{"formula": "ordered LaIr2Sn1.5Ge0.5", "sg": "P-4m2", "xc": "r2SCAN", "mean Bader charge (La) [e]": 1.65, "mean Bader charge (Ir) [e]": -1.25, "mean Bader charge (Sn) [e]": 0.52, "mean Bader charge (Ge) [e]": 0.16}